[r2SCAN+rVV10] SrLaAgTe3 (space group Pnma): hole effective mass along the a axis = 0.75 m_0, hole effective mass along [010] = 0.99 m_0, mh* (∥ c) = 1.3 m_0
[DFT-r2SCAN] Na2MgIrO4 (space group P2/m): Vzz at the Mg nucleus = 0.97 ×10²¹ V/m², ηQ(Mg) = 0.92, magnitude of the Mg quadrupole coupling constant = 4.65 MHz, highest zero-field quadrupole resonance frequency of the Mg nuclei = 1.24 MHz
[r2SCAN+rVV10] rhombohedral NaLi2BiBr6 (space group R3): energy above hull (E_hull) = 13 meV atom⁻¹, cohesive energy of the solid = 2.95 eV atom⁻¹, mass per unit volume = 4.40 g/cm^3, SOC-corrected formation energy = -1.330 eV atom⁻¹
[r2SCAN+SOC] rhombohedral Zr3NbCo8 (space group R3m): m_orb(Nb) for M ∥ c = -0.011 Bohr magnetons
[r2SCAN+U] orthorhombic ZnFeSiO4 (space group Cmcm): theoretical band gap = 1.85 eV
[HSE06+SOC] monoclinic Sr2Bi2O2Se3 (space group C2/m): intrinsic Seebeck coefficient at 600 K with DOS scattering = 741 μV K⁻¹, intrinsic Seebeck coefficient at 900 K with DOS scattering = 454 μV K⁻¹
[DFT-r2SCAN] Sc6PtAs2 (space group P-62m): unscreened plasma energy of the conduction electrons = 2.17 eV, unscreened plasma energy (minimum over polarisation directions) = 1.42 eV, lowest plasmon frequency = 15.00 eV, plasmonic quality factor −ε1/ε2 at 633 nm = 0.17, solar absorptance of an opaque sample = 51 %, fraction of daylight transmitted by a 10-nm-thick film = 41 %
[r2SCAN+rVV10] monoclinic AgMgGaTe3 (space group Cm), calculated at 300 K: median phonon mean free path for heat conduction = 48 nm, median group speed of heat-conducting phonon modes = 1.7 km/s, median τ of heat-carrying phonons = 28 ps
[DFT-r2SCAN] LaRh5 (space group Imma): CIE L* = 86, a* = -2, CIELAB b* = 4, C*ab = 5
[DFT-r2SCAN] tetragonal LaGeSi (space group I-4m2): elastic tensor component C11 = 104 GPa, elastic tensor component C12 = 45.8 GPa, elastic tensor component C13 = 70.3 GPa, elastic tensor component C33 = 74.5 GPa, elastic tensor component C44 = 20.4 GPa, elastic tensor component C66 = 44.3 GPa
[PBEsol+SOC] tetragonal Hf4GaGe (space group I422): electrical resistivity at 300 K = 33.0 uOhm cm
[r2SCAN+rVV10] monoclinic RbHg2PaBr6 (space group P2_1/c): Pa–Br nearest-neighbor distance = 2.71 angstrom, Rb–Br nearest-neighbor distance = 3.41 angstrom, Hg–Br nearest-neighbor distance = 3.46 angstrom